Calculated properties

Task: estimate the PBEsol+DMFT result for CoPd2Ni4 (No. 160).
Answer: Sommerfeld coefficient γ 145.32 mJ/(mol K²)

Task: estimate the PBEsol+DMFT result for Co3Ir2Si5 (No. 12) (+0.8% uniaxial strain along [100]).
Answer: Sommerfeld coefficient γ 16.56 mJ/(mol K²)

Task: estimate the PBEsol+DMFT result for PtNi4 (No. 87) (-1.5% uniaxial strain along [110]).
Answer: Sommerfeld coefficient γ 71.65 mJ/(mol K²)

Task: estimate the PBEsol+DMFT result for NbVN2 (No. 25) (1 + 1 superlattice).
Answer: Sommerfeld coefficient γ 1.076 mJ/(mol K²)

Task: estimate the PBEsol+DMFT result for CoSbS (Pmn21) (on the lattice of CoAsS).
Answer: Sommerfeld coefficient γ 0.291 mJ/(mol K²)

Task: estimate the PBEsol+DMFT result for MnCu4Al5 (No. 123) (-0.75% biaxial strain in the (100) plane).
Answer: Sommerfeld coefficient γ 28.01 mJ/(mol K²)

Task: estimate the PBEsol+DMFT result for Ti2InN MAX phase (+1.5% biaxial strain in the (0001) plane).
Answer: Sommerfeld coefficient γ 8.596 mJ/(mol K²)

Task: estimate the PBEsol+DMFT result for the (10-10) surface of Co3Pd (P63/mmc) (8.9 Å film).
Answer: Sommerfeld coefficient γ 127.28 mJ/(mol K²)

Task: estimate the PBEsol+DMFT result for Hf3MoN4 (I4/mmm).
Answer: Sommerfeld coefficient γ 13.128 mJ/(mol K²)

Task: estimate the PBEsol+DMFT result for anti-rutile dititanium nitride (Ti2N).
Answer: Sommerfeld coefficient γ 4.254 mJ/(mol K²)

Q: What does PBEsol+DMFT give for CoPt2Sn (P4/mmm) (on the lattice of RhPt2Sn)?
A: The Sommerfeld coefficient γ is 56.48 mJ/(mol K²).

Task: estimate the PBEsol+DMFT result for the Co4Cu(100) surface (No. 87) (8.2 Å film).
Answer: Sommerfeld coefficient γ 130.30 mJ/(mol K²)